Crystal & Symmetry & Method & Result \\
\hline
Rb2BaPuO5 & Immm & r2SCAN+U & magnitude of the spin contribution to the plutonium magnetic moment in the presence of SOC 1.89 Bohr magnetons \\
Rb2TcI4Br2 & I4/mmm & r2SCAN+rVV10 & magnitude of the spin contribution to the technetium magnetic moment in the presence of SOC 2.20 Bohr magnetons \\